{"formula": "Al2VS4", "sg": "Pnma", "xc": "r2SCAN+rVV10", "cell volume [Å³]": 513.8, "number of atoms in the cell": 28}
{"formula": "Lu8Bi7TaO32", "sg": "C2", "xc": "HSE06", "unit cell volume [Å³]": 1196, "number of formula units Z": 2, "volume per atom [Å³]": 12.46}
{"formula": "GaSb-I", "xc": "r2SCAN", "unit cell volume (8 atoms) [Å³]": 230.9, "volume per atom [Å³]": 28.87}
{"formula": "HfTiCu", "sg": "Cmmm", "xc": "PET-OMat-S (machine-learned potential)", "unit cell volume [Å³]": 205.5, "number of atoms in the cell": 12}
{"formula": "Hf2Mn3Ir", "sg": "R-3m", "xc": "r2SCAN", "unit-cell volume (hexagonal axes) [Å³]": 286.7, "number of atoms in the cell": 18}
{"formula": "Zr3N2", "sg": "Immm", "xc": "r2SCAN+rVV10", "unit cell volume (Z = 2) [Å³]": 145.6, "volume per atom [Å³]": 14.56}
{"formula": "BaSrCa5", "sg": "C2/c", "xc": "r2SCAN", "unit-cell volume (Z = 4) [Å³]": 1366, "volume per atom [Å³]": 48.80}
{"formula": "CrB-type SrGe", "sg": "Cmcm", "xc": "PET-OMAD-S (machine-learned potential)", "cell volume [Å³]": 223.4, "number of formula units Z": 4, "volume per atom [Å³]": 27.92}